First-principles data

* La<sub>11</sub>Cu<sub>4</sub>Zn<sub>9</sub> [Cmmm, No. 65]: DFT (r2SCAN) mean Bader basin volume (La) 24.8 Å³, mean Bader basin volume (Cu) 20.9 Å³, mean Bader basin volume (Zn) 25.5 Å³
* Bi<sub>3</sub>SbTe<sub>6</sub> [R-3m, No. 166]: r²SCAN+rVV10 mean Bader basin volume (Bi) 27.1 Å³, mean Bader basin volume (Sb) 26.1 Å³, mean Bader basin volume (Te) 39.6 Å³
* Sr<sub>2</sub>MnCmO<sub>6</sub> [P2<sub>1</sub>/c, No. 14]: r²SCAN+U mean Bader basin volume (Sr) 16.3 Å³, mean Bader basin volume (Mn) 6.8 Å³, mean Bader basin volume (Cm) 14.7 Å³, mean Bader basin volume (O) 13.2 Å³
* RbNaTiS<sub>3</sub> [Cmcm, No. 63]: r²SCAN+rVV10 mean Bader basin volume (Rb) 29.9 Å³, mean Bader basin volume (Na) 9.1 Å³, mean Bader basin volume (Ti) 9.6 Å³, mean Bader basin volume (S) 34.9 Å³
* Cs<sub>8</sub>Au<sub>5</sub>At [I-4, No. 82]: DFT (r2SCAN) mean Bader basin volume (Cs) 42.0 Å³, mean Bader basin volume (Au) 52.9 Å³, mean Bader basin volume (At) 63.3 Å³
* Ni5PdSe12 [C2/m]: r²SCAN+rVV10 mean Bader basin volume (Ni) 10.3 Å³, mean Bader basin volume (Pd) 15.4 Å³, mean Bader basin volume (Se) 22.9 Å³
* NbMoS<sub>3</sub> [P2<sub>1</sub>/m, No. 11]: DFT (r2SCAN) mean Bader basin volume (Nb) 13.2 Å³, mean Bader basin volume (Mo) 12.9 Å³, mean Bader basin volume (S) 20.3 Å³
* Sc<sub>5</sub>InSi<sub>2</sub> [I4/mcm, No. 140]: DFT (r2SCAN) mean Bader basin volume (Sc) 13.8 Å³, mean Bader basin volume (In) 42.0 Å³, mean Bader basin volume (Si) 28.8 Å³
* Ba<sub>6</sub>RhPdAu [P-31c, No. 163]: DFT (r2SCAN) mean Bader basin volume (Ba) 42.9 Å³, mean Bader basin volume (Rh) 44.1 Å³, mean Bader basin volume (Pd) 44.1 Å³, mean Bader basin volume (Au) 53.3 Å³
* ordered Ba<sub>0.75</sub>Sr<sub>0.25</sub>Po [Cmmm, No. 65]: r²SCAN+rVV10 mean Bader basin volume (Ba) 30.2 Å³, mean Bader basin volume (Sr) 22.3 Å³, mean Bader basin volume (Po) 60.0 Å³
* Tl2AgPbBr5 [Cmc21]: r²SCAN+rVV10 mean Bader basin volume (Tl) 31.0 Å³, mean Bader basin volume (Ag) 22.7 Å³, mean Bader basin volume (Pb) 25.2 Å³, mean Bader basin volume (Br) 35.0 Å³
* Y<sub>3</sub>Pd<sub>4</sub>Sn<sub>4</sub> [Immm, No. 71]: DFT (r2SCAN) mean Bader basin volume (Y) 16.4 Å³, mean Bader basin volume (Pd) 21.6 Å³, mean Bader basin volume (Sn) 25.6 Å³
* C<sub>14</sub>H<sub>28</sub>Al<sub>4</sub>B<sub>2</sub>Br<sub>14</sub>N<sub>4</sub> [P-1, No. 2]: r²SCAN+rVV10 mean Bader basin volume (N) 11.3 Å³, mean Bader basin volume (H) 6.8 Å³, mean Bader basin volume (Al) 5.4 Å³, mean Bader basin volume (B) 3.0 Å³, mean Bader basin volume (C) 9.5 Å³, mean Bader basin volume (Br) 42.1 Å³
* MnFe<sub>6</sub>Ge<sub>6</sub> [Immm, No. 71]: DFT (r2SCAN) mean Bader basin volume (Mn) 12.4 Å³, mean Bader basin volume (Fe) 11.3 Å³, mean Bader basin volume (Ge) 16.1 Å³
* K2O2 [Cmce]: DFT (r2SCAN) mean Bader basin volume (K) 20.0 Å³, mean Bader basin volume (O) 16.7 Å³
* Na<sub>2</sub>ZrSnSe<sub>4</sub> [P2/m, No. 10]: r²SCAN+rVV10 mean Bader basin volume (Na) 9.6 Å³, mean Bader basin volume (Zr) 14.1 Å³, mean Bader basin volume (Sn) 21.6 Å³, mean Bader basin volume (Se) 35.2 Å³